Calculated properties

When CuMg5O6 (space group C2) is calculated with r²SCAN+U, the unit-cell volume (Z = 6) is 673.2 Å³.
When O6Re2Ti (space group P-31m) is calculated with r2SCAN, the unit-cell volume is 92.97 Å³, the number of formula units Z is 1 and the volume per atom is 10.33 Å³.
We ran r²SCAN+rVV10 on ε-Hf3N2 and found that its unit-cell volume (hexagonal axes, 15 atoms) is 206.4 Å³.
We ran optB88-vdW on C2CrMoNbV (space group P4mm) and found that its unit-cell volume (6 atoms) is 69.97 Å³.